When monoclinic Ca6Se5S in #12 is calculated with r2SCAN+rVV10, the elastic constant (C46) is 10.5 GPa.
When orthorhombic GaTiSi in #63 is calculated with r²SCAN, the elastic constant (C11) is 228 GPa, the elastic constant (C12) is 74.7 GPa, the elastic constant (C13) is 108 GPa, the elastic constant (C22) is 185 GPa, the elastic constant (C23) is 58.2 GPa and the elastic constant (C33) is 261 GPa.
When tetragonal CuPdLaGe2 in #129 is calculated with r²SCAN, the elastic constant (C11) is 173 GPa, the elastic constant (C12) is 57.0 GPa, the elastic constant (C13) is 92.1 GPa, the elastic constant (C33) is 148 GPa, the elastic constant (C44) is 55.9 GPa and the elastic constant (C66) is 37.9 GPa.
We ran r²SCAN on orthorhombic YBO2Te in #36 and found that its elastic constant (C44) is 36.4 GPa, its elastic constant (C55) is 15.3 GPa and its elastic constant (C66) is 1.6 GPa.
We ran r2SCAN+rVV10 on Ca2ScHfBi4 in P2/m and found that its elastic constant (C11) is 83.8 GPa, its elastic constant (C12) is 28.8 GPa, its elastic constant (C13) is 41.9 GPa, its elastic constant (C22) is 84.0 GPa, its elastic constant (C23) is 42.1 GPa and its elastic constant (C33) is 74.6 GPa.
When tetragonal Ga3AgPt4Y2 in #115 is calculated with r²SCAN, the elastic constant (C11) is 158 GPa, the elastic constant (C12) is 130 GPa, the elastic constant (C13) is 119 GPa, the elastic constant (C33) is 176 GPa, the elastic constant (C44) is 23.2 GPa and the elastic constant (C66) is 67.5 GPa.
We ran r²SCAN on HfFe3Ge2 in P63/mmc and found that its elastic constant (C11) is 224 GPa, its elastic constant (C12) is 160 GPa, its elastic constant (C13) is 69.7 GPa, its elastic constant (C33) is 215 GPa and its elastic constant (C44) is 76.1 GPa.
When Ba2La2Co4O11 in P2/m is calculated with r2SCAN+U, the elastic constant (C44) is 91.0 GPa, the elastic constant (C55) is 67.0 GPa, the elastic constant (C66) is 73.8 GPa, the elastic constant (C15) is -0.9 GPa, the elastic constant (C25) is -0.2 GPa and the elastic constant (C35) is -0.5 GPa.
We ran r2SCAN+rVV10 on monoclinic Ti2TeSe3 in #6 and found that its elastic constant (C46) is -3.6 GPa.
When Sr2CaYS4 in P2/m is calculated with r²SCAN, the elastic constant (C44) is 56.1 GPa, the elastic constant (C55) is 54.5 GPa, the elastic constant (C66) is 43.4 GPa, the elastic constant (C15) is -15.6 GPa, the elastic constant (C25) is 16.5 GPa and the elastic constant (C35) is -0.7 GPa.
When cubic Ca3SrSb3 in #198 is calculated with r2SCAN+rVV10, the elastic constant (C11) is 78.8 GPa, the elastic constant (C12) is 21.8 GPa and the elastic constant (C44) is 15.2 GPa.
We ran r2SCAN+rVV10 on monoclinic SnSr2GeTe4 in #10 and found that its elastic constant (C46) is 17.1 GPa.
When triclinic C7H12Ag3N3O6S in #2 is calculated with r2SCAN+rVV10, the elastic constant (C44) is 11.0 GPa, the elastic constant (C55) is 20.0 GPa, the elastic constant (C66) is 11.8 GPa, the elastic constant (C14) is 2.4 GPa, the elastic constant (C15) is 23.4 GPa and the elastic constant (C16) is 7.9 GPa.
When monoclinic ZnPt2 in #10 is calculated with r²SCAN, the elastic constant (C46) is 14.2 GPa.
When Ba5Sr7 in C2/m is calculated with r²SCAN, the elastic constant (C44) is 2.1 GPa, the elastic constant (C55) is 10.8 GPa, the elastic constant (C66) is 10.6 GPa, the elastic constant (C15) is 0.1 GPa, the elastic constant (C25) is 0.1 GPa and the elastic constant (C35) is -0.1 GPa.
When orthorhombic SnPd3Ba3 in #63 is calculated with r²SCAN, the elastic constant (C44) is 16.5 GPa, the elastic constant (C55) is 12.6 GPa and the elastic constant (C66) is 16.3 GPa.
When monoclinic Al2Au2AgCu2 in #12 is calculated with r²SCAN, the elastic constant (C44) is 47.7 GPa, the elastic constant (C55) is 61.5 GPa, the elastic constant (C66) is 61.9 GPa, the elastic constant (C15) is 15.2 GPa, the elastic constant (C25) is 11.7 GPa and the elastic constant (C35) is -14.9 GPa.
When monoclinic Rh2La2Si in #15 is calculated with r²SCAN, the elastic constant (C46) is 5.9 GPa.
When monoclinic Mg7Pr4Ge6 in #12 is calculated with r²SCAN, the elastic constant (C11) is 126 GPa, the elastic constant (C12) is 36.3 GPa, the elastic constant (C13) is 24.1 GPa, the elastic constant (C22) is 128 GPa, the elastic constant (C23) is 37.5 GPa and the elastic constant (C33) is 122 GPa.
When pyrochlore V2Lu2O7 is calculated with r2SCAN+U, the elastic constant (C11) is 388 GPa, the elastic constant (C12) is 135 GPa and the elastic constant (C44) is 87.3 GPa.
We ran r2SCAN+rVV10 on monoclinic Sc5Cl8 in #12 and found that its elastic constant (C46) is 1.5 GPa.
We ran r2SCAN+rVV10 on monoclinic Sr8AsN4 in #12 and found that its elastic constant (C46) is 5.7 GPa.
We ran r2SCAN+rVV10 on Y6Te2Se in C2/m and found that its elastic constant (C46) is -8.8 GPa.
We ran r2SCAN+rVV10 on C4H6Cl2N2OV in P-1 and found that its elastic constant (C11) is 17.5 GPa, its elastic constant (C12) is 5.0 GPa, its elastic constant (C13) is 9.6 GPa, its elastic constant (C22) is 21.5 GPa, its elastic constant (C23) is 11.3 GPa and its elastic constant (C33) is 24.3 GPa.
We ran r²SCAN on orthorhombic Rh2TiZr in #63 and found that its elastic constant (C44) is 101 GPa, its elastic constant (C55) is 75.3 GPa and its elastic constant (C66) is 44.2 GPa.
When monoclinic RuErSr2O6 in #14 is calculated with r²SCAN, the elastic constant (C46) is 3.9 GPa.
When orthorhombic BiMgBa2Sb in #36 is calculated with r2SCAN+rVV10, the elastic constant (C11) is 65.2 GPa, the elastic constant (C12) is 21.4 GPa, the elastic constant (C13) is 22.7 GPa, the elastic constant (C22) is 49.7 GPa, the elastic constant (C23) is 22.6 GPa and the elastic constant (C33) is 36.2 GPa.
We ran r²SCAN on orthorhombic Sn2SrBa3 in #72 and found that its elastic constant (C11) is 26.6 GPa, its elastic constant (C12) is 16.0 GPa, its elastic constant (C13) is 8.0 GPa, its elastic constant (C22) is 44.8 GPa, its elastic constant (C23) is 16.5 GPa and its elastic constant (C33) is 35.2 GPa.
When Sc2NiAs in Amm2 is calculated with r²SCAN, the elastic constant (C11) is 185 GPa, the elastic constant (C12) is 79.0 GPa, the elastic constant (C13) is 81.3 GPa, the elastic constant (C22) is 174 GPa, the elastic constant (C23) is 58.8 GPa and the elastic constant (C33) is 199 GPa.
We ran r2SCAN+U on triclinic TiFe3O6 in #1 and found that its elastic constant (C11) is 338 GPa, its elastic constant (C12) is 166 GPa, its elastic constant (C13) is 141 GPa, its elastic constant (C22) is 307 GPa, its elastic constant (C23) is 134 GPa and its elastic constant (C33) is 291 GPa.
We ran r²SCAN on orthorhombic Al5IrSc6 in #65 and found that its elastic constant (C11) is 190 GPa, its elastic constant (C12) is 1.4 GPa, its elastic constant (C13) is 85.3 GPa, its elastic constant (C22) is 192 GPa, its elastic constant (C23) is 77.5 GPa and its elastic constant (C33) is 120 GPa.
When orthorhombic GaNiLaCa in #38 is calculated with r²SCAN, the elastic constant (C11) is 61.0 GPa, the elastic constant (C12) is 45.8 GPa, the elastic constant (C13) is 37.1 GPa, the elastic constant (C22) is 63.5 GPa, the elastic constant (C23) is 38.2 GPa and the elastic constant (C33) is 52.1 GPa.